Calculations on Cs4CdNi3F12 (space group R-3m) with r2SCAN+U yield a mean-field transition temperature TMF of 17 K, a Curie–Weiss temperature of 8.9 K, an energy width of the spin-wave spectrum of 8.7 meV and a spin-wave velocity along the fastest direction of 0.74 km/s.

With r2SCAN, we obtain for InCrS2 (space group Cm) a mean-field transition temperature TMF of 242 K, an energy width of the spin-wave spectrum of 52 meV and a spin-wave velocity along the fastest direction of 13 km/s.

Calculations on MoCo2Zn2 (space group Cmmm) with r2SCAN yield a mean-field transition temperature TMF of 720 K and a Curie–Weiss temperature of -699 K.

With r2SCAN, we obtain for LuCoSi (space group Pnma) (remark: The state that began with all its spins parallel has moments of quite other sizes, and lies 19 meV per spin above this order in r2SCAN, which is far less than in the model. So its spins don't follow the model, and none of these values can be relied on) a mean-field transition temperature TMF of 214 K, a Curie–Weiss temperature of -166 K, an energy width of the spin-wave spectrum of 356 meV and a spin-wave velocity along the fastest direction of 75 km/s.